Compound; Symmetry; Functional; Result
antiperovskite InCo3N; -; DFT-PBE; unit cell volume (Z = 1) 57.19 Å³
Al8Fe4Sm; I4/mmm; DFT-r2SCAN; unit cell volume (Z = 2) 384.5 Å³
beta-manganese monosulfide; -; HSEsol; "unit cell volume 171.0 Å³; number of atoms in the cell 8"
GaScN2; R-3m; PET-OMAD-S (machine-learned potential); "unit cell volume (hexagonal axes) 246.9 Å³; number of formula units Z 6"
Zn3P2O8; P-1; DFT-r2SCAN; unit cell volume (Z = 1) 145.4 Å³
Cu2Ag3Zr3; P-62m; DFT-r2SCAN; "unit cell volume 145.6 Å³; number of atoms in the cell 8; volume per atom 18.20 Å³"
NbLi3Se3Te; R3m; DFT-r2SCAN; "unit cell volume (hexagonal axes) 768.0 Å³; number of formula units Z 3"
B7N6As; R3m; PET-OMat-S (machine-learned potential); unit cell volume (hexagonal axes, 42 atoms) 315.1 Å³
ordered Cd0.75Zn0.25Te; Amm2; rev-vdW-DF2; "unit cell volume 538.2 Å³; number of atoms in the cell 16"
Ba2Pt2Au2BiAsSb2; Pm; DFT-r2SCAN; unit cell volume (Z = 1) 251.6 Å³
AgNbO(SeO3)2; Cmcm; HSE06+D3; unit cell volume (Z = 4) 603.7 Å³
NbMo2C3; P-62c; DFT-HSE06; "unit cell volume 126.1 Å³; number of atoms in the cell 12; volume per atom 10.51 Å³"
La4PoTe3; Pm-3m; DFT-r2SCAN; unit cell volume (Z = 1) 278.8 Å³
CoZrB4; Pbam; DFT-r2SCAN; "unit cell volume (24 atoms) 209.0 Å³; volume per atom 8.710 Å³"
HfCuGe2; P4/nmm; DFT-PBEsol; "unit cell volume 126.5 Å³; number of atoms in the cell 8"
Th2Tl; I4/mcm; DFT-PBEsol; "unit cell volume 357.6 Å³; number of formula units Z 4"